Calculated properties

(0 1 0)-oriented Ba2ZnSb2 surface (space group Ibam), Ba-terminated, with Sb beneath
functional: r²SCAN+rVV10
surface energy per unit area: 0.4 J m⁻²

phosphorus sesquisulfide (P4S3) (space group Pnma), (4 5 0) face
functional: r²SCAN+rVV10
surface energy per unit area: 0.2 J m⁻²

(0 1 0)-oriented Sc5ZrRh6 surface (space group Cmmm), 20.2 Å thick film
functional: r²SCAN+rVV10
surface energy per unit area: 1.9 J m⁻²

Pr2O2Te (space group I4/mmm), (101) surface, 3.8 Å film
functional: PET-OMat-S (machine-learned potential)
surface energy per unit area: 0.7 J m⁻²

TmMg3Au2 (space group Pmc21), (001) surface
functional: r²SCAN
surface energy per unit area: 1.0 J m⁻²

(0001)-oriented La2Pd6B surface (space group R-3m), 15.4 Å thick film
functional: r²SCAN+SOC
remark: doubtful: it includes the strain energy of another functional's geometry
surface energy per unit area: 0.9 J m⁻²

(0001)-oriented InGeTe surface (space group R-3m), Te-terminated, with In beneath
functional: r²SCAN+rVV10
surface energy per unit area: 0.1 J m⁻²

potassium cuprate(III) (KCuO2) (space group Cmcm), (1 1 0) face
functional: r²SCAN
surface energy per unit area: 0.2 J m⁻²

Cs8Rb9O4 (space group P-3), (01-13) surface
functional: r²SCAN+rVV10
surface energy per unit area: 0.1 J m⁻²

(3-2-12)-oriented Sr3GeN3 surface (space group R-3)
functional: r²SCAN
surface energy per unit area: 0.7 J m⁻²

Pt4Zn3Ga (space group I4/mmm), (100) surface, 6.0 Å film
functional: HSE06
remark: doubtful: it includes the strain energy of another functional's geometry
surface energy per unit area: 1.6 J m⁻²

(1 1 2)-oriented kesterite Cu2BeSnSe4 surface
functional: r²SCAN+rVV10
remark: may be polar
surface energy per unit area: 0.6 J m⁻²

(1 0 1)-oriented cotunnite-type strontium hydride surface (space group Pnma), SrH-terminated, with H beneath
functional: r²SCAN
surface energy per unit area: 0.7 J m⁻²

(1 1 1)-oriented Nd2Zn6PbGe2 surface (space group Amm2)
functional: r²SCAN
surface energy per unit area: 0.9 J m⁻²

(1 0 0)-oriented CuIn5Se4S4 surface (space group C2)
functional: r²SCAN
surface energy per unit area: 0.4 J m⁻²

(10-12)-oriented Hf2B2C surface (space group P63/mmc)
functional: r²SCAN
surface energy per unit area: 2.9 J m⁻²

(0 1 0)-oriented Mg4VN4 surface (space group P-1), Mg-terminated, with Mg and 2 N beneath
functional: r²SCAN
surface energy per unit area: 1.0 J m⁻²

(3 3 1)-oriented TiAg7 surface (space group Fm-3m)
functional: r²SCAN
surface energy per unit area: 1.1 J m⁻²

(10-11)-oriented TbFe2Al surface (space group P-3m1)
functional: r²SCAN
surface energy per unit area: 1.6 J m⁻²

(3 1 0)-oriented Sc3ZnN surface (space group Pm-3m)
functional: r²SCAN
surface energy per unit area: 1.8 J m⁻²

(1 0 0)-oriented Ca5Ga2N4 surface (space group Cmce), Ca5Ga2N4-terminated, with Ca5Ga2N4 beneath
functional: r²SCAN
surface energy per unit area: 0.7 J m⁻²

Sc5Co2In4 (space group Pbam), (100) surface, 3.7 Å film
functional: LDA
remark: doubtful: it includes the strain energy of another functional's geometry
surface energy per unit area: 1.4 J m⁻²

(1 1 -2)-oriented Sr2BiScO6 surface (space group P21/c)
functional: r²SCAN
surface energy per unit area: 1.2 J m⁻²

(0 1 1)-oriented NaPtGa2 surface (space group Pnma)
functional: r²SCAN+rVV10
surface energy per unit area: 0.8 J m⁻²